Crystal & Symmetry & Method & Volume of the unit cell [Å³] & Number of formula units Z & Volume per atom [Å³] \\
\hline
monoclinic WMoS$_3$Se & P2/m, monoclinic & r2SCAN+D3(BJ) & 222.9 & 2 & 18.58 \\